Calculated properties

With r2SCAN+rVV10, we obtain for CeAgSb2 (P4/nmm) a color coordinate L* of 74, an a* of 1, a b* of 0.00 and a C* (CIELAB color) of 1. With r2SCAN, we obtain for ScRhPtAu (Pmmm) a color coordinate L* of 82, an a* of -3, a b* of -1 and a C* (CIELAB color) of 3. With r2SCAN, we obtain for cubic Ru2InSn (No. 225) a color coordinate L* of 76, an a* of -3, a b* of 10 and a C* (CIELAB color) of 11. Calculations on hexagonal Ta2Fe3Ge (No. 194) with r2SCAN yield a color coordinate L* of 78, an a* of 0.00, a b* of 0.00 and a C* (CIELAB color) of 0.00. Calculations on SrPt2AlSn (P4/nmm) with r2SCAN yield a color coordinate L* of 80, an a* of 3, a b* of 12 and a C* (CIELAB color) of 12. Calculations on hexagonal Zr4ZnC3 (No. 194) with r2SCAN yield a color coordinate L* of 69, an a* of -4, a b* of -4 and a C* (CIELAB color) of 6. With r2SCAN, we obtain for Ca6Al2Bi (Immm) a color coordinate L* of 76, an a* of -1, a b* of -3 and a C* (CIELAB color) of 3. Calculations on hexagonal LaMg3 (No. 194) with r2SCAN yield a color coordinate L* of 85, an a* of -2, a b* of 7 and a C* (CIELAB color) of 8.